DFT results

compound	functional	work of separation [J/m²]	shortest distance across [Å]	contact potential [eV]
NdS(100) on TiSi(110)	r²SCAN+rVV10	1.54	2.47	-1.66